First-principles data

With HSE06, we obtain for K2Be2F7 in C2/m a theoretical gap of one spin of 9.89 eV.
With HSE06, we obtain for MnSi4P4 in P1 a theoretical gap of one spin of 1.73 eV.
Calculations on SrCe3V4O16 in P-4m2 with HSE06 yield a theoretical gap of one spin of 4.32 eV.
With HSE06, we obtain for Ca2Pt2O7 in Fd-3m a theoretical gap of one spin of 3.30 eV.
Calculations on CaPd2O4 in I41/a with HSE06 yield a theoretical gap of one spin of 3.09 eV.
With HSE06, we obtain for Fr4NaHg3F12 in Im-3m a theoretical gap of one spin of 3.99 eV.
Calculations on Sr2ZrIrO6 in Fm-3m with HSE06 yield a theoretical gap of one spin of 3.89 eV.
With HSE06, we obtain for AgMnSe2 in R3m a theoretical gap of one spin of 2.30 eV.